DFT results

## TaNb2Au6Pb3 [Cmmm]
hybrid DFT (HSE06) results
volume of the unit cell: 486.6 Å³
number of formula units Z: 2

## YPtBi [F-43m]
MACE-MPA-0 (machine-learned potential) results
volume of the unit cell: 305.8 Å³
number of formula units Z: 4

## rhombohedral Pb$_3$SnS$_2$Se$_2$ [R-3m, no. 166]
DFT-PBEsol results
volume of the unit cell (hexagonal axes, Z = 3): 634.3 Å³
volume per atom: 26.43 Å³

## orthorhombic Y$_2$PdPtIn$_4$ [Amm2, no. 38]
DFT (r2SCAN) results
volume of the unit cell: 351.8 Å³
number of formula units Z: 2